With PET-OMAD-S (machine-learned potential), we obtain for B5AlSb6 (P3m1) a volume of the unit cell (Z = 1) of 232.4 Å³.

Calculations on rhombohedral NaAsF₆ with r2SCANh yield a volume of the unit cell (hexagonal axes) of 324.5 Å³ and a number of atoms in the cell of 24.